Computed values

As3Pd (#204) by DFT-PBEsol → unit-cell volume (Z = 8) 642.9 Å³
AgAlLi2 (#216) by DFT (LDA) → unit-cell volume 232.3 Å³, number of formula units Z 4
Ag3Co3Sb4 (#12) by r2SCAN+rVV10 → unit cell volume (140 atoms) 2489 Å³
Ag2F18Pd7 (#14) by r2SCAN+rVV10 → volume of the unit cell (Z = 2) 681.5 Å³
BaCu2Zn3 (#191) by r2SCAN+rVV10 → volume of the unit cell 109.0 Å³, number of formula units Z 1, volume per atom 18.16 Å³
AlAs3CdSi (#144) by DFT-r2SCAN → unit cell volume (Z = 3) 425.3 Å³, volume per atom 23.63 Å³
InO3Sc (#161) by DFT-PBE → unit cell volume (hexagonal axes, 30 atoms) 377.0 Å³
PtSnTe3S (P3m1) by rev-vdW-DF2 → unit cell volume 160.5 Å³, number of formula units Z 1
Na2MgVF7 (Imma) by PBE+U → unit cell volume (44 atoms) 577.7 Å³
NbPdPtRh (#99) by PET-OMat-S (machine-learned potential) → cell volume V (Z = 1) 62.86 Å³
NaTe (#194) by r2SCAN+rVV10 → volume of the unit cell (4 atoms) 126.5 Å³, volume per atom 31.62 Å³
CaHfS3 (#148) by DFT-r2SCAN → cell volume V (hexagonal axes) 707.5 Å³, number of atoms in the cell 30
Cu2Ru (#164) by DFT-PBEsol → unit-cell volume 36.63 Å³, number of formula units Z 1
GaIn3Se2Te2 (#8) by PBE+D3(BJ) → volume of the conventional unit cell 496.6 Å³, number of atoms in the cell 16
zinc-blende AlAs by GFN1-xTB (tight binding) → unit-cell volume (8 atoms) 173.7 Å³
F6HfLiNa (#149) by OFR2 → unit cell volume 108.5 Å³, number of atoms in the cell 9